Computed values

At the MACE-MPA-0 (machine-learned potential) level, hcp elemental cadmium (P6_3/mmc, hexagonal) shows a shear modulus (Hill average) of 6.83 GPa, a Young's modulus (Hill average) of 19.20 GPa, an elastic constant C11 of 72.74 GPa, an elastic constant C12 of 43.44 GPa, an elastic constant C13 of 25.68 GPa and an elastic constant C33 of 27.18 GPa. In experiments on Cd (P63/mmc), the shear modulus is 24.1 GPa, the Young's modulus is 49.9 GPa (isotropic), the C11 is 115 GPa (single crystal), the C12 is 39.8 GPa (single crystal, 298 K), the C13 is 40.1 GPa (hcp, single crystal, 298 K) and the C33 is 51.3 GPa (hcp, single crystal).
According to DFT (PBEsol), Ca3NSb (Pm-3m, cubic) has a shear modulus (Hill average) of 53.12 GPa, a Young's modulus (Hill average) of 124.1 GPa, an elastic constant C11 of 135.0 GPa, an elastic constant C12 of 26.00 GPa, an elastic constant C44 of 52.20 GPa and a Poisson's ratio (Hill average) of 0.168.
At the PET-OMAD-S (machine-learned potential) level, AuAgZn2 (Fm-3m) shows a shear modulus (Hill average) of 25.81 GPa, a Young's modulus (Hill average) of 72.21 GPa, an elastic constant C11 of 127.3 GPa, an elastic constant C12 of 114.8 GPa, an elastic constant C44 of 59.26 GPa and a Poisson's ratio (Hill average) of 0.399.
At the DFT (PBEsol) level, Cu2IBr (P-4m2) shows a shear modulus (Hill average) of 14.66 GPa, a Young's modulus (Hill average) of 40.15 GPa, a highest zone-centre vibration of the computed cell of 163.9 cm⁻¹, an energy of mixing from CuBr and CuI in the F-43m structure of 7.660 meV/atom, a Poisson's ratio (Hill average) of 0.369 and a longitudinal speed of sound in a polycrystal of 3.501 km/s.